ZnAgAu2 (P4/mmm) by MACE-MPA-0 (machine-learned potential) (remark: without LO-TO splitting) → highest Γ-point phonon frequency 152 cm-1
Ni13Fe3 (P-6m2) by r2SCAN → iron 3d density of states at the Fermi energy per eV per iron atom 0.30, nickel 3d density of states at the Fermi energy per eV per nickel atom 0.72
TaHfSe (P4/nmm) by rev-vdW-DF2 → sliding energy barrier 11.60 meV/Å², sliding energy barrier (higher value if there are two interlayer gaps) 11.60 meV/Å²
Pd9YSr2 (R-3m) by r2SCAN → E_f -0.58 eV/atom
AlGa3Te6 (P1) by HSE06 → frequency of the lowest Γ-point optical mode (negative values denote imaginary frequencies) 38.55 cm-1
Sn2NiZr6H10 (P-62c), 119Sn Mössbauer resonance by r2SCAN → Sn isomer shift relative to CaSnO3 or SnO2 1.71 mm/s, nuclear quadrupole splitting of Sn -0.93 mm/s, electric field gradient (EFG) Vzz at tin nuclei 11.2 ×10²¹ V/m², asymmetry parameter of the electric field gradient at Sn 0.00
Sn3Ge (P-4m2) by HSE06 → calculated VBM–CBM gap 0.00 eV
NbAl3 (niobium trialuminide) (Pm-3m) by PBEsol+DMFT → largest persistent d-electron local moment in the paramagnet 0.097 Bohr magnetons, maximum short-time (τ = 0) d-shell moment 1.704 Bohr magnetons, quasi-particle mass in units of the bare band mass 1.069
AlGaSe2 (I4/mcm) by r2SCAN → calculated min. direct gap 0.403 eV
Cr4AcSe8 (R-3m) by r2SCAN + SOC → magnetocrystalline anisotropy constant -1.94 MJ/m³, magneto-crystalline anisotropy energy E_MCA -0.99 meV per magnetic atom, net spin magnetization 0.40 T
GaPd4Mn3 (I4/mmm) by r2SCAN + SOC → magnetocrystalline anisotropy constant -0.71 MJ/m³, magneto-crystalline anisotropy energy E_MCA -0.17 meV per magnetic atom, net spin magnetization 0.46 T
ZrTa2N3 (P-62c) by PBEsol → atomic volume 11.8 Å3/atom
EuBaI2Br2 (P2/c) by r2SCAN+rVV10 → electric field gradient (EFG) Vzz at bromine nuclei -4.14 ×10²¹ V/m², asymmetry parameter of the electric field gradient at Br 0.58, Br NQCC (absolute value) 30.9 MHz, highest zero-field quadrupole resonance frequency of the Br nuclei 16.3 MHz
Al7YN8 (Cm), Al-site vacancy, on the 4b lattice site at 0.35, 0.25, 0.18 by HSE06 → transition level ε(+/0) measured from the VBM 1.33 eV, transition level ε(+/0) measured down from the CBM 3.20 eV, transition level ε(0/-) measured from the VBM 1.47 eV, transition level ε(0/-) measured down from the CBM 3.06 eV, transition level ε(-/3-) measured from the VBM 2.32 eV, transition level ε(-/3-) measured down from the CBM 2.21 eV
AcSF (P4/nmm), F on the S site by r2SCAN with HSE06 band edges → transition level ε(+/0) measured from the VBM 2.89 eV, transition level ε(+/0) measured down from the CBM 0.02 eV
AgPd4Ca (F-43m) by r2SCAN → bulk modulus 120 GPa
ScZn2SbO6 (R3) by r2SCAN → constant-volume specific heat (Cv, 298 K) 0.487 J/g·K
YCe2K3O6 (C2/m) by r2SCAN+U → magnetization M 0.00 μB per atom
Bi2Pb3Te6 (P3_112), (11-24)-oriented surface by r2SCAN+rVV10 → surface ionization potential 4.90 eV
CrF6 (chromium(VI) fluoride) (R-3), P = 4 GPa by HSE06+BSE → binding energy of the lowest zero-momentum exciton 2.404 eV, energy of the first bright exciton 2.376 eV
Cd2HgMgSe4 (I-42m), Li substitutional on Cd by HSE06 (remark: further charges may be stable) → transition level ε(+/-) measured from the VBM 0.29 eV, transition level ε(+/-) measured down from the CBM 1.32 eV
CrC (Fm-3m) by PBEsol → bulk modulus 304 GPa
film of Ti8Se3(001) [C2/m] on Cu(111) [Fm-3m], lattice match 3 by r2SCAN+rVV10 → interfacial work of separation 2.80 J m⁻², shortest film–substrate distance 2.38 Å, contact potential difference Φ(Ti8Se3) − Φ(Cu) -1.18 eV
In2B3N3P2 (I-4m2) by PBEsol → E_f -0.08 eV/atom
La3CuSnSe7 (P63), Sn on La's site by r2SCAN+rVV10 with HSE06 band edges → transition level ε(+/0) measured from the VBM 0.30 eV, transition level ε(+/0) measured down from the CBM 1.88 eV, transition level ε(0/-) measured from the VBM 0.45 eV, transition level ε(0/-) measured down from the CBM 1.73 eV
Zn2Rh4FeMg (P4/mmm) by r2SCAN → iron 3d density of states at the Fermi energy per eV per iron atom 0.31, rhodium 4d density of states at the Fermi energy per eV per rhodium atom 0.52, zinc 3d density of states at the Fermi energy per eV per zinc atom 0.015
TlYb2 (Pnma) by r2SCAN → ħω_p 1.54 eV, rms electron group velocity at EF 1.38 ×10⁵ m/s, product of electrical resistivity ρ and carrier mean free path λ 32.2 ×10⁻¹⁶ Ω m², lowest plasma frequency ωp 1.27 eV, maximum plasma frequency 1.93 eV, product of bulk resistivity and mean free path (ρ0λ) along the optimal axis 21.1 ×10⁻¹⁶ Ω m²
BaCuBiAs (P4/nmm) by r2SCAN+rVV10 → D_calc 7.39 g/cm^3
TiCrAgS4 (I2_12_12_1) by r2SCAN → elastic modulus c44 30.6 GPa, elastic modulus c55 32.3 GPa, elastic modulus c66 18.6 GPa
NiSrF5 (C2/c) by r2SCAN+U → E_hull 31 meV per atom, D_calc 3.77 g/cm^3
SiSe (silicon monoselenide) (Cmc2_1), holes in the valence band by r2SCAN + SOC (remark: The undoped crystal's own electrons and holes change the coefficient by 10 μV/K or more up to 10¹⁸ per cm³ at 600 K and up to 10¹⁹ at 900 K, and the second set's often at heavier doping and lower temperature too. Those values, of which some even have their sign reversed, hang on the gap, and on giving electrons and holes the same relaxation time. r2SCAN usually makes a gap too narrow. HSE06 gives these bands a gap of 1.01 eV) → maximum power factor per unit relaxation time (PF/τ) at 300 K 8.2 ×10¹⁰ W/(m K² s), maximum power factor per unit relaxation time (PF/τ) at 600 K 19 ×10¹⁰ W/(m K² s), maximum power factor per unit relaxation time (PF/τ) at 900 K 30 ×10¹⁰ W/(m K² s)
NbSc2MgO5N (P1) by r2SCAN → atomic volume 11.5 Å3/atom